First-principles data

With r²SCAN, we obtain for the a-Al2Si2O7/Ge heterojunction (remark: a learned potential made the glass; this method failed its lab check) a mass density of the insulator of 2.375 g/cc and an insulator's high-frequency relative permittivity ε_∞ of 2.264.

With r²SCAN, we obtain for the a-Zr0.8Si0.2O2/Si heterojunction (remark: a learned potential made the glass; this method failed its lab check) a mass density of the insulator of 4.483 g/cc and an insulator's high-frequency relative permittivity ε_∞ of 3.846.

With r²SCAN, we obtain for the a-BaMgO2/GaN heterojunction (remark: a learned potential made the glass) a mass density of the insulator of 4.351 g/cc and an insulator's high-frequency relative permittivity ε_∞ of 3.261.

With r²SCAN, we obtain for the a-Hf0.6Sc0.4O1.8/ML MoTe2 heterojunction (remark: a learned potential made the glass; this method failed its lab check) a mass density of the insulator of 7.008 g/cc and an insulator's high-frequency relative permittivity ε_∞ of 4.088.

Calculations on amorphous PrTaO4 on GaN with r²SCAN (remark: a learned potential made the glass) yield a mass density of the insulator of 7.133 g/cc and an insulator's high-frequency relative permittivity ε_∞ of 3.996.

Calculations on amorphous BeSiO3 on GaN with r²SCAN (remark: a learned potential made the glass) yield a mass density of the insulator of 2.25 g/cc and an insulator's high-frequency relative permittivity ε_∞ of 2.29.

With r²SCAN, we obtain for amorphous Si0.5Y0.5O1.5N0.17 on 4H-SiC (remark: a learned potential made the glass) a mass density of the insulator of 3.87 g/cc and an insulator's high-frequency relative permittivity ε_∞ of 3.18.

Calculations on the a-Zn0.6Y0.4O0.73N0.31/InGaSb2 heterojunction with r²SCAN (remark: a learned potential made the glass; this method failed its lab check) yield a mass density of the insulator of 5.229 g/cc and an insulator's high-frequency relative permittivity ε_∞ of 4.690.